Simulation summary

monoclinic PbCl2 [P21/m] by SevenNet-l3i5 (machine-learned potential) → conventional cell volume (6 atoms) 185.0 Å³, volume per atom 30.83 Å³